DFT results

Task: estimate the r²SCAN with HSE06 band edges result for Mn at the Mg position in MgMoO4·H2O (P-1, #2) (under the most favorable growth conditions for the defect).
Answer: formation energy at the VBM for charge state +2 -4.30 eV, formation energy at the VBM for charge state +1 -2.56 eV, formation energy at the VBM for charge state 0 0.05 eV and formation energy at the VBM for charge state -1 5.93 eV

Q: What does r²SCAN+rVV10 give for BaAg4Br6 (I-42m)?
A: The EFG tensor eigenvalue Vzz for Ag is -5.21 ×10²¹ V/m², the Ag-site field-gradient asymmetry parameter is 0.67, the EFG tensor eigenvalue Vzz for Ba is 1.51 ×10²¹ V/m², the Ba-site field-gradient asymmetry parameter is 0.00, the magnitude of the Ba quadrupole coupling constant is 8.60 MHz and the highest ν_NQR(Ba) is 4.30 MHz.

Q: What does r²SCAN+rVV10 give for BiAlSeCl4 (I-4, #82) (at T = 300 K)?
A: The phonon thermal conductivity (κph) is 0.30 W/(m·K), the monoisotopic lattice thermal conductivity is 0.30 W/(m·K), the lattice thermal conductivity at a grain size of 100 nm is 0.28 W/(m·K), the phonon thermal diffusivity is 0.23 mm²/s, the constant-volume volumetric heat capacity ρc_v is 1.34 MJ/(m³ K) and the anharmonic phonon linewidth as a percentage of phonon frequency (weighted by heat capacity) is 7.2.

Task: estimate the r²SCAN result for In5Ge (Cmmm, #65).
Answer: ρ × λ (worst axis) 16.2 ×10⁻¹⁶ Ω m²